Calculated properties

At the DFT-PBEsol level, RhRuTa₂ in P4/mmm (using the Ta₂RhCo cell parameters) shows a density of states N(E) averaged over approximately EF ± 0.2 eV of 0.890 states/eV per atom, an average Fermi velocity of 4.525 10⁵ m/s, a direction-averaged Drude plasma frequency of 7.163 eV, a basal-plane Drude plasma energy ħω_p of 7.635 eV, an ωp ∥ c of 6.112 eV and a mean ρ0 × λ over crystal directions of 5.813 10⁻¹⁶ Ω m².

At the DFT-r2SCAN level, CaBi(AsO4)2 in I-4 shows a mean net atomic charge of Ca from Bader analysis of 1.66 e, a mean net atomic charge of Bi from Bader analysis of 2.29 e, a mean net atomic charge of As from Bader analysis of 2.84 e and a mean net atomic charge of O from Bader analysis of -1.20 e.

At the DFT-r2SCAN level, amorphous Fe66Si20B14 (remark: a learned potential made the glass) shows a mass density (ρ) of 6.698 g/cm³, a mean number of nearest neighbours of 11.9, an average bond length of 2.482 Å and a formation energy per atom of -0.0590 eV per atom.

According to DFT-r2SCAN, LaRuH5 in P21/m has an ε1 at 633 nm of 6.9 and an imaginary permittivity ε″ at 633 nm of 4.6.

At the DFT-r2SCAN level, vanadium disilicide in Fddd shows a minimum optical phonon frequency ω_min at the Γ point (imaginary modes negative) of 208.2 cm⁻¹.

At the DFT-r2SCAN level, Ti/Si (111) shows a specific interface energy γi of -1.70 J m⁻².

According to r²SCAN+rVV10 shifted to the HSE06 gap, C17H14N2O4 in P-1 has a computed onset energy in excess of the band gap Eg of 0.01 eV, a direct absorption edge (α = 10 μm⁻¹) of 3.32 eV, a direct-transition absorption coefficient α(589 nm) of 0.00 per μm and a photovoltaic efficiency limit of a 0.5 μm film from direct optical transitions of 3.0 %.

According to G0W0+BSE, hafnium disulfide in P6̄m2 has an electron–hole binding energy of the lowest direct excitonic state of 0.356 eV.

According to r²SCAN with HSE06 band edges, a zinc-for-gallium substitution (Zn_Ga) in inverse spinel magnesium gallate in Imma (Wyckoff 4e, x = 0, y = 0.25, z = 0.63) (remark: further charges may be stable) has an acceptor ionization energy (0/−1) of 1.53 eV and a (0/−1) defect level below the bottom of the conduction band of 3.02 eV.

At the r²SCAN+rVV10 level, Sr3Au4Sb2 in C2/m shows a Sr 4d contribution to N(EF) in states per eV per Sr atom of 0.19, an Au 5d contribution to N(EF) in states per eV per Au atom of 0.075, a Sb 5s contribution to N(EF) in states per eV per Sb atom of 0.014 and a Sb 5p contribution to N(EF) in states per eV per Sb atom of 0.35.

At the DFT-PBEsol level, Zr2TiCu in P4/mmm (+1% biaxial strain in the (100) plane) shows a minimum optical phonon frequency ω_min at the Γ point (imaginary modes negative) of 112.9 cm⁻¹.

At the r²SCAN+rVV10 level, Ga₄Sb₂SeSn(110) in I4̄2m (top layer half a layer of Ga₂Sb₂, then Ga₂SnSe, from the bulk band edges) shows a surface ionization potential (IP) of 4.9 eV.